Simulation summary

With r2SCAN+rVV10, we obtain for R-3m Cs2O(0001) on I4/mmm SrO2(001) an interfacial work of separation of 0.281 J m⁻², a minimum atom–atom distance between film and substrate of 3.07 angstrom and an interface dipole of -0.297 eV. With r2SCAN+rVV10, we obtain for P31c Ge3N4(10-10) on P63/mmc WSe2(0001) an interfacial work of separation of 0.547 J m⁻², a minimum atom–atom distance between film and substrate of 2.55 angstrom and an interface dipole of 1.19 eV. Calculations on tetragonal W<sub>5</sub>Si<sub>3</sub>(100)/cubic V<sub>3</sub>Sn(100) with r2SCAN+rVV10 yield an interfacial work of separation of 3.31 J m⁻², a minimum atom–atom distance between film and substrate of 2.32 angstrom and a contact potential V<sub>c</sub> of 0.81 eV. With r2SCAN+rVV10, we obtain for hexagonal AuSn(0001)/orthorhombic Sb<sub>2</sub>S<sub>3</sub>(100) (remark: this method failed a lab check: work of separation) an interfacial work of separation of 0.23 J m⁻². With r2SCAN+rVV10, we obtain for Imma Ca3GeO(121) on P31c Si3N4(10-10) an interfacial work of separation of 2.33 J m⁻², a minimum atom–atom distance between film and substrate of 2.29 angstrom and an interface dipole of -1.98 eV. With r2SCAN+rVV10, we obtain for cubic TiRu(100)/trigonal CaMg<sub>2</sub>Bi<sub>2</sub>(10-11) (remark: this method failed a lab check: work of separation) an interfacial work of separation of 2.00 J m⁻². Calculations on cubic CdS(110)/orthorhombic LaYO<sub>3</sub>(001), fit 2 with r2SCAN+rVV10 yield an interfacial work of separation of 1.25 J m⁻² and a minimum atom–atom distance between film and substrate of 2.17 angstrom. Calculations on monoclinic Y<sub>2</sub>MoO<sub>6</sub>(100)/hexagonal GaN(11-20) with r2SCAN+rVV10 yield an interfacial work of separation of 2.20 J m⁻², a minimum atom–atom distance between film and substrate of 1.85 angstrom and an interface dipole of -0.64 eV. With r2SCAN+rVV10, we obtain for hexagonal Re(10-11)/trigonal Mg<sub>4</sub>Ta<sub>2</sub>O<sub>9</sub>(0001) (remark: this method failed a lab check: work of separation) an interfacial work of separation of 1.15 J m⁻². Calculations on cubic PtAl(111)/cubic Co<sub>2</sub>FeAl(111) with r2SCAN+rVV10 yield an interfacial work of separation of 5.01 J m⁻², a minimum atom–atom distance between film and substrate of 2.47 angstrom and a contact potential V<sub>c</sub> of 0.577 eV. With r2SCAN+rVV10, we obtain for tetragonal HfO2(101)/monoclinic PrCuS2(001) an interfacial work of separation of 1.05 J m⁻², a minimum atom–atom distance between film and substrate of 2.30 angstrom and an interface dipole of 0.124 eV. Calculations on P63/mmc Ti2AlC(0001) on P63/mmc RhTe(10-10) with r2SCAN+rVV10 yield an interfacial work of separation of 3.59 J m⁻², a minimum atom–atom distance between film and substrate of 2.52 angstrom and a contact potential V<sub>c</sub> of -0.00760 eV. With r2SCAN+rVV10, we obtain for cubic SrTl(110)/cubic Co<sub>2</sub>MnSi(110) an interfacial work of separation of 2.40 J m⁻², a minimum atom–atom distance between film and substrate of 2.73 angstrom and a contact potential V<sub>c</sub> of -1.66 eV. Calculations on tetragonal Ti<sub>5</sub>Te<sub>4</sub>(110)/tetragonal Ba<sub>2</sub>ZrO<sub>4</sub>(110) with r2SCAN+rVV10 (remark: this method failed a lab check: work of separation) yield an interfacial work of separation of 0.976 J m⁻². Calculations on I41/a BaMoO4(101) on Cmc21 Si2N2O(110) with r2SCAN+rVV10 yield an interfacial work of separation of 1.28 J m⁻², a minimum atom–atom distance between film and substrate of 1.66 angstrom and an interface dipole of -2.39 eV. Calculations on TaN(10-10) (P-6m2)/cubic AlP(110) with r2SCAN+rVV10 (remark: this method failed a lab check: work of separation) yield an interfacial work of separation of 1.03 J m⁻².